{"formula": "Ba2In2Se5", "sg": "Pbca", "xc": "vdW-DF2", "computed minimum direct energy gap [eV]": 1.04}
{"formula": "monoclinic Al2BaS6Sn", "sg": "C2/c", "case": "temperature: 600 K", "xc": "r2SCAN+rVV10", "100 × F_cubic/F_harmonic at classical thermal displacements": 26, "Γ_4ph as a percentage of Γ_total for heat-carrying phonons": 13, "Wigner coherence term as a percentage of total κL": 24}
{"formula": "orthorhombic AgGaO6Se2", "sg": "Pnma", "xc": "DFT-r2SCAN", "average Bader charge of Ag [e]": 0.74, "average Bader charge of Ga [e]": 2.08, "average Bader charge of Se [e]": 2.07, "average Bader charge of O [e]": -1.16}
{"formula": "CaFeO2", "sg": "P-421m", "case": "u: 10.0, double counting: following, bands: pbesol, kelvin: 600, wavelength: 633", "xc": "PBEsol+DMFT at 600 K with U = 10 eV and no U on the anions", "computed paramagnetic-state gap in the dynamical mean-field theory calculation of optical properties [eV]": 1.4, "633 nm optical reflectivity within DMFT [%]": 15, "optical absorption coefficient α at λ = 633 nm (DMFT) [per μm]": 1.8, "photon energy at which an insulator's DMFT absorption coefficient reaches 5 μm⁻¹ [eV]": 2.4, "α_sol (200 nm insulator film, DMFT) [%]": 30}